Task: estimate the PBEsol result for ReFe4 in I4/mmm.
Answer: density of states within about 0.2 eV of the Fermi energy 0.779 states/eV per atom, spin polarisation near the Fermi level 1.71 %, GH 106.5 GPa, Young's modulus E in the Hill approximation 278.5 GPa, elastic stiffness constant C11 320.1 GPa and elastic stiffness constant C12 179.4 GPa